DFT results

* Cd2InSbO6 (R3): HSE06 electron effective mass 0.21 m_0
* Ca2Ge4InPd3 (P-4m2): r2SCAN real part ε1 of the complex permittivity for 633 nm light -6.4, imaginary part of the dielectric constant at a wavelength of 633 nm 10
* Cs2F6TlY (Fm-3m): r2SCAN E_above_hull 18 meV atom⁻¹, E_coh per atom 4.63 eV atom⁻¹, crystallographic density Dx 4.98 g/cm³, DFT+SOC formation energy -3.324 eV atom⁻¹
* AgHf3 (Pm-3n): r2SCAN mean atomic volume 20.5 Å3/atom
* Y7Ru2Bi2 (Imm2): r2SCAN crystallographic density Dx 6.81 g/cm³
* AgF4Li (C2/c): HSE06 calculated smallest direct band-gap energy Eg,dir 3.52 eV
* MoPt4 (R-3m): WC N(E) within ~0.2 eV of EF 1.028 states/eV per atom
* AlTe4Ti2 (C2/m): r²SCAN+SOC spin magnetization 0.18 T
* Ag2Au2Ba (I4/mmm): r2SCAN shear modulus μ 14.8 GPa, Young's modulus E 41.3 GPa, Poisson's ratio ν 0.39, crystallographic density Dx 10.2 g/cm³, B 61.6 GPa, AU 0.48
* Al2Ti4Zn3 (C2/m): r2SCAN formation energy from the elements -0.24 eV atom⁻¹
* C4H12Cl4S2Zr (Cc): r²SCAN+rVV10 effective mass of electrons in the [101] direction 7.2 m_0, me* at 16° from [10−1] 43 m_0
* GeRhZn (I4/mmm): r2SCAN imaginary part of the dielectric constant due to interband transitions at 3 eV 15, imaginary part of the dielectric constant due to interband transitions at 5 eV 11
* AsBiTi2Zr2 (I4mm): r2SCAN resistivity–mean free path product along the worst axis 63.3 ×10⁻¹⁶ Ω m²
* (102) MgNa2O8P2Sr surface (C2/c), top layer Na (out of Na2SrMgO2), then O, O, O, P, NaSrMgO2 (out of Na2SrMgO2) and P, from the bulk band edges: r2SCAN surface electron affinity -1.20 eV
* pseudowollastonite-type BaGeO3 (C2/c): r2SCAN single-axis rms displacement u_rms (Ba, 298 K) 0.092 Å, single-axis rms displacement u_rms (Ge, 298 K) 0.083 Å, single-axis rms displacement u_rms (O, 298 K) 0.108 Å
* AuBa2PaS5 (Cmc2_1): r²SCAN+rVV10 formation energy from the elements -1.83 eV atom⁻¹